Computed values

At the DFT (LDA) level, Fe3Ga in Pm-3n shows an average DOS within approximately ±0.2 eV of the Fermi level of 0.685 states/eV per atom, a spin polarization P close to the Fermi level of -3.82 % and a largest atomic spin magnetic moment of 2.157 μ_B. In experiments on Fe3Ga (Fm-3m), the ordered moment is 1.5 μB (for Fe, 298 K, site A).